Calculated properties

MACE-MPA-0 (machine-learned potential) run on ordered CuS₀.₂₅Se₀.₂₅Te₀.₅ (P3m1, #156), under biaxial strain of +3% in the (10-10) plane, other dimensions fixed finished: lowest zone-center optical phonon frequency (negative if imaginary) = 34.56 cm⁻¹
r²SCAN run on Al₂ScSi (I4/mmm, #139) finished: unscreened Drude plasma frequency ħω_p = 5.70 eV, lowest of the three principal unscreened plasma energies = 5.56 eV, ħω of the lowest plasmon = 16.42 eV, solar absorptance αs (opaque) = 37 %, luminous transmittance of a 10 nm thick film = 13 %, width of the photon-energy range with hyperbolic dispersion = 0.00 eV